DFT results

## Fr5PaO5 [C2/m]
r2SCAN results
non-SOC r2SCAN band gap: 1.51 eV

## Na2Ru(NO)(NO2)4(OH)·2H2O [C2/m]
r2SCAN results
non-SOC r2SCAN band gap: 2.45 eV

## Ca3SbTe [Cmce]
r2SCAN results
non-SOC r2SCAN band gap: 0.34 eV

## C14H13Cl2NO4 [P-1]
r2SCAN results
non-SOC r2SCAN band gap: 4.32 eV

## C14H10F6N2 [P-1]
r2SCAN results
non-SOC r2SCAN band gap: 3.19 eV

## bismuth arsenate [I4_1/amd]
r2SCAN results
non-SOC r2SCAN band gap: 4.05 eV

## Fr2LiLuCl6 [Fm-3m]
r2SCAN results
non-SOC r2SCAN band gap: 5.85 eV